We ran GGA-PBEsol on ZrAg4 [Immm] and found that its cell volume (10 atoms) is 175.4 Å³.

We ran r²SCAN on NaNi4O8 [C2/m] and found that its cell volume is 244.9 Å³ and its number of atoms in the cell is 26.